DFT results

cubic CaHfF6
functional: PBE
ΔEf: -3.87 eV/atom

CaNi2Ge2 (P-3m1)
functional: r2SCAN
ΔEf: -0.35 eV/atom

BiCrO3 (R3c, rhombohedral)
functional: r2SCAN+U
ΔEf: -1.85 eV/atom

Cs2PdTe2 (Immm, orthorhombic)
functional: PBEsol
ΔEf: -0.82 eV/atom